Calculated properties

Task: estimate the DFT-r2SCAN result for CaZn2Ge2 in P4/nmm.
Answer: states at the Fermi level 0.20 per eV per atom

Q: What does r²SCAN+rVV10 give for tantalum palladium selenide (Ta$_{4}$Pd$_{3}$Se$_{12}$) in No. 12?
A: The states at the Fermi level is 0.36 per eV per atom.

Task: estimate the DFT-r2SCAN result for YbZn2(PO4)2 in P-1.
Answer: states at the Fermi level 0.31 per eV per atom

Q: What does DFT-r2SCAN give for CaMg3Zn3 in P63/m?
A: The states at the Fermi level is 0.42 per eV per atom.

Q: What does DFT-r2SCAN give for Ag$_{3}$In$_{4}$ intermetallic in No. 147?
A: The states at the Fermi level is 0.30 per eV per atom.

Task: estimate the r²SCAN+rVV10 result for Ag3IrCl7 in No. 8.
Answer: states at the Fermi level 0.44 per eV per atom

Task: estimate the DFT-r2SCAN result for La2Ru3 in Fdd2.
Answer: states at the Fermi level 0.44 per eV per atom

Task: estimate the DFT-r2SCAN result for Ba8Rh3Ag2 in C2/m.
Answer: states at the Fermi level 0.55 per eV per atom

Task: estimate the DFT-r2SCAN result for ZrPd6Cu in P4/mmm.
Answer: states at the Fermi level 0.65 per eV per atom

Task: estimate the DFT-r2SCAN result for HfVFe intermetallic in No. 74.
Answer: states at the Fermi level 0.61 per eV per atom

Q: What does DFT-r2SCAN give for La2IrSn in P21/m?
A: The states at the Fermi level is 0.74 per eV per atom.

Q: What does DFT-r2SCAN give for SrSn$_{3}$ intermetallic in No. 99?
A: The states at the Fermi level is 0.25 per eV per atom.